[r2SCAN] ScMnPt2 (P4/mmm, no. 123): net moment = 0.0 μB/atom